Calculated properties

A neutral Zr vacancy in HfZrO4 (P21) (Zr-rich) was studied in r²SCAN, where its change of net moment equals 0.0 μB.

Within r2SCAN+U, the neutral Sr vacancy (Vac_{Sr}) in VSrO₃ (P2₁/m) (Sr-rich) is found to have a change of net moment of -2 μB.

Within r2SCAN+U, the neutral Si vacancy (V_{Si}) in liebenbergite (Ni₂SiO₄) (Si-rich) is found to have a change of net moment of 4 μB.